We ran r²SCAN with HSE06's shift on amorphous SnO2-ZnO-In2O3 (36.3 mol% ZnO and 3.6 mol% In2O3, balance SnO2) (remark: a learned potential made the glass) and found that its index of refraction at 633 nm is 2.075.
When amorphous C61H6Si33 (mass density 2.788 g cm⁻³) is calculated with r²SCAN with HSE06's shift (remark: a learned potential made the glass; this method failed a lab check: refractive index), the index of refraction at 633 nm is 2.824.
We ran r²SCAN with HSE06's shift on amorphous H10N23Si67 (mass density 2.348 g cm⁻³) (remark: a learned potential made the glass; this method failed a lab check: refractive index) and found that its index of refraction at 633 nm is 3.421.
We ran r²SCAN with HSE06's shift on amorphous N53Si47 (mass density 2.884 g cm⁻³) (remark: a learned potential made the glass; this method failed a lab check: refractive index) and found that its index of refraction at 633 nm is 2.238.
We ran r²SCAN with HSE06's shift on amorphous In2O3-ZnO-Ga2O3 (27.9 mol% In2O3 and 19.1 mol% Ga2O3, balance ZnO) (remark: a learned potential made the glass) and found that its index of refraction at 633 nm is 2.054.
When amorphous In2O3-SnO2 (46.2 mol% SnO2, balance In2O3) is calculated with r²SCAN with HSE06's shift (remark: a learned potential made the glass), the index of refraction at 633 nm is 2.123.
We ran r²SCAN with HSE06's shift on amorphous In61Si25Ga14 oxide (remark: a learned potential made the glass) and found that its index of refraction at 633 nm is 1.910.
We ran r²SCAN with HSE06's shift on amorphous In75Si25 oxide (remark: a learned potential made the glass) and found that its index of refraction at 633 nm is 1.930.
We ran r²SCAN with HSE06's shift on amorphous Ga2O3-SnO2-ZnO (molar ratio 27.4:51:21.7) (remark: a learned potential made the glass) and found that its index of refraction at 633 nm is 2.000.
When amorphous ZnO-SnO2-MgO (molar ratio 40:39:21) is calculated with r²SCAN with HSE06's shift (remark: a learned potential made the glass), the index of refraction at 633 nm is 1.991.